Calculations on LuOsPd (P3m1) with r2SCAN meta-GGA yield a magnetic moment per atom of 0.00 Bohr magnetons per atom.